Task: estimate the DFT (r2SCAN) result for Co5Al4Si [P4/mmm].
Answer: isochoric heat capacity (50 K) 17 J/(mol K), isochoric heat capacity (100 K) 85 J/(mol K), isochoric heat capacity (200 K) 179 J/(mol K), isochoric heat capacity (298 K) 213 J/(mol K), isochoric heat capacity (600 K) 240 J/(mol K) and isochoric heat capacity (1000 K) 246 J/(mol K)